When a (41-50)-oriented surface of rhombohedral Ni<sub>3</sub>Co<sub>4</sub> [R3] is calculated with r2SCAN+rVV10, the surface energy is 2.94 J/m².

We ran HSE06 on monoclinic C<sub>4</sub>H<sub>7</sub>I<sub>2</sub>NS<sub>2</sub> [Cc] and found that its computed minimum vertical gap between the valence and conduction bands is 3.22 eV, its computed band-gap energy (incl. SOC) is 2.92 eV and its computed minimum vertical band gap in the presence of SOC is 2.97 eV.

When orthorhombic In<sub>5</sub>Sb<sub>3</sub>S<sub>3</sub> [Pmm2] is calculated with HSE06, the computed E<sub>gap</sub> is 0.52 eV.

When tetragonal Pd<sub>3</sub>CuSr<sub>2</sub>P<sub>4</sub> [P-4m2] is calculated with vdW-DF-C09, the DOS near E<sub>F</sub> (about ±0.2 eV) is 0.356 states/eV per atom.

We ran r2SCAN+rVV10 on cubic GaTl<sub>5</sub>Cl<sub>8</sub> [F-43m] and found that its electron density-of-states effective mass is 4.4 m_e, its conduction band effective density of states N<sub>c</sub> at 300 K is 2.3e+20 per cm³, its ΔE to next CB is 0.34 eV, its hole effective mass is 3.4 m_e, its effective hole mass for density of states calculations is 8.3 m_e and its 300 K effective density of valence-band states N<sub>V</sub> is 6e+20 per cm³.

We ran r2SCAN with HSE06 band edges on N incorporated on the O sublattice in cristobalite-type BAsO<sub>4</sub> [I-4] (remark: further charges may be stable) and found that its zero-phonon line for hole capture in charge state -1 is 3.61 eV, its lattice relaxation energy for hole capture by the -1 charge state is 1.08 eV, its mean phonon energy of the q → q + 1 hole-capture transition with q = -1 is 101 meV, its lower limit on the Huang–Rhys factor for hole capture by a center of charge -1 is 10.7, its classical barrier for nonradiative hole capture in charge state -1 is 1.48 eV and its peak emission energy E<sub>em</sub> for hole capture at charge -1 (if radiative) is 2.53 eV.

When holes in Cs3BAs2 [C2/c] is calculated with HSE06 + spin-orbit coupling, the maximum power factor per unit relaxation time (PF/τ) at 300 K is 8.0 ×10¹⁰ W/(m K² s), the maximum power factor per unit relaxation time (PF/τ) at 600 K is 8.6 ×10¹⁰ W/(m K² s) and the maximum power factor per unit relaxation time (PF/τ) at 900 K is 9.5 ×10¹⁰ W/(m K² s).

We ran r2SCAN+rVV10 on orthorhombic C<sub>3</sub>H<sub>10</sub>N<sub>2</sub>O<sub>5</sub> [Pna2<sub>1</sub>] and found that its mean Bader charge on carbon atoms is 1.33 e, its mean Bader charge on hydrogen atoms is 0.48 e, its mean Bader charge on oxygen atoms is -1.27 e and its mean Bader charge on nitrogen atoms is -1.21 e.

We ran HSE06+BSE on NaAgTlPO4 [I-4] (on the lattice of KNaTlPO4) and found that its E<sub>b</sub>^exc of the direct-exciton ground state is 1.112 eV and its BSE refractive index at 589 nm is 2.041.

We ran r2SCAN+rVV10 on B-ended ditungsten boride (001) covered by ruthenium aluminide (110) and found that its ideal work of separation is 4.27 J/m², its work of adhesion W<sub>ad</sub> (at most 2γ_metal) is 4.27 J/m², its Young–Dupré contact angle is 55 deg and its vertical distance across the interface is 1.60 Å.

When ErSc2In3Se6 [C2/m] is calculated with r2SCAN+rVV10 shifted to the HSE06 gap, the n (E ∥ a, λ = 589 nm) is 3.60, the index of refraction for b-polarized light (589 nm) is 3.61 and the RI (λ = 589 nm, ⊥ ab plane) is 4.18.

We ran r2SCAN on rhombohedral Pd<sub>7</sub>Ca<sub>2</sub>SrB<sub>2</sub> [R-3m] and found that its unscreened Drude plasma energy is 2.94 eV, its smallest eigenvalue of the unscreened plasma frequency tensor is 2.46 eV, its LSPR quality factor −ε′/ε″ (λ = 633 nm) is 0.14, its fraction of incident sunlight absorbed by an opaque specimen is 41 %, its VLT (10 nm film) is 27 % and its spectral width of the indefinite-permittivity range is 0.00 eV.

We ran HSE06 on Li on Mg's site in Bi2Mg4O9 [P-3c1] (site 4d at 1/3 2/3 0.31) and found that its trap level E<sub>t</sub> − E<sub>v</sub> (−/0) is 1.00 eV and its trap depth E<sub>c</sub> − E<sub>t</sub> (−/0) is 1.85 eV.

When orthorhombic Bi<sub>2</sub>PbCs<sub>3</sub> [Ibam] is calculated with r2SCAN+rVV10, the unscreened Drude plasma energy is 1.54 eV, the smallest eigenvalue of the unscreened plasma frequency tensor is 0.58 eV, the lowest-energy plasmon is 0.58 eV, the interband absorption onset energy is 0.68 eV, the optical transparency window width ΔE above the plasmon is 0.10 eV and the fraction of incident sunlight absorbed by an opaque specimen is 67 %.

We ran HSE06 on Ta vacancy in sulvanite-type Cu3TaS4 [P-43m] (remark: further charges may be stable) and found that its trap level E<sub>t</sub> − E<sub>v</sub> (−/0) is 0.91 eV, its trap depth E<sub>c</sub> − E<sub>t</sub> (−/0) is 2.01 eV, its trap level E<sub>t</sub> − E<sub>v</sub> (2−/−) is 1.86 eV, its trap depth E<sub>c</sub> − E<sub>t</sub> (2−/−) is 1.06 eV, its trap level E<sub>t</sub> − E<sub>v</sub> (3−/2−) is 2.72 eV and its trap depth E<sub>c</sub> − E<sub>t</sub> (3−/2−) is 0.20 eV.

We ran r2SCAN+rVV10 on rhombohedral Bi<sub>3</sub>S<sub>4</sub> [R-3m] and found that its average volume per atom is 26.2 Å^3/atom.

When cubic AlIrNiMn [F-43m] is calculated with r2SCAN, the average volume per atom is 13.1 Å^3/atom.

When half-Heusler InLiSi is calculated with r2SCAN+rVV10, the magnetic moment per atom is 0.00 μ_B/atom.

When monoclinic ZrSc [C2/m] is calculated with r2SCAN, the lightness in the CIE L*a*b* color space is 81, the colour parameter a* is 0.00, the yellowness (b*) is 0.00 and the C* value in CIELAB color space is 0.00.

When tetragonal Ir<sub>4</sub>NiV<sub>5</sub> [P4/mmm] is calculated with r2SCAN + spin-orbit coupling, the orbital moment of Ni for c-axis magnetisation is 0.039 μB and the m<sub>orb</sub>(Ni) for M ∥ a is 0.024 μB.

When triclinic VAlO<sub>4</sub> [P-1] is calculated with r2SCAN shifted to the HSE06 gap, the direct absorption edge (α = 1 μm⁻¹) is 4.82 eV, the computed E<sub>onset</sub> − E<sub>g</sub> is 0.10 eV, the direct absorption edge (α = 10 μm⁻¹) is 4.99 eV, the α<sub>dir</sub>(589 nm) is 0.00 per μm and the photovoltaic efficiency limit of a 0.5 μm film from direct optical transitions is 0.0 %.

When monoclinic ZrScTe<sub>4</sub> [P2/m] is calculated with r2SCAN+rVV10, the C46 is -3.9 GPa.

We ran SevenNet-0 (machine-learned potential) on monoclinic SnSi<sub>3</sub>Ge<sub>6</sub> [Cm] (shear strain of +1.12% between the [010] and [100] directions) and found that its lowest optical-branch frequency at the BZ center (negative for an imaginary mode) is 59.14 cm-1.

When a (10-1)-oriented surface of monoclinic Mo<sub>2</sub>ScO<sub>6</sub> [P2<sub>1</sub>/c] is calculated with r2SCAN, the surface energy is 1.02 J/m².

We ran r2SCAN on monoclinic HgCdMg<sub>2</sub>Se<sub>4</sub> [Pm] (under biaxial strain of +1.5% in the (100) plane, other dimensions fixed) and found that its lowest optical-branch frequency at the BZ center (negative for an imaginary mode) is 22.49 cm-1.

We ran PET-MAD-S 1.6 (machine-learned potential) on Pb4SnS4Se [R-3m] (-2% biaxial strain in the (0001) plane) and found that its lowest optical-branch frequency at the BZ center (negative for an imaginary mode) is 28.76 cm-1.

When the (100) surface of Ba2CaOsO6 [Fm-3m] (ending in half a plane of O over CaOsO4) is calculated with r2SCAN, the vacuum work function is 4.56 eV.

We ran r2SCAN+D3(BJ) on a 2D form of SiS<sub>2</sub> and found that its E<sub>form</sub> is -0.68 eV atom⁻¹.

We ran r2SCAN on Ta54S [P4/mmm] (no spin) and found that its crystal density is 16.43 g cm⁻³, its atomization energy per atom is 7.82 eV atom⁻¹ and its DOS at E<sub>F</sub> is 1.116 per eV per atom.

When rhombohedral NbTeSe [R3m] is calculated with r2SCAN+rVV10, the ρ × λ (worst axis) is 653 ×10⁻¹⁶ Ω m² and the spin polarization of the current is -3 %.

We ran HSE06 on trigonal CuSrO<sub>6</sub>I [P312] (-0.75% strain applied along the [1-100] axis) and found that its average lateral strain is 0.247 %.

When TlIn2Br2Cl [I4/mmm] is calculated with r2SCAN+rVV10, the splitting of the top two valence bands is 0.31 eV.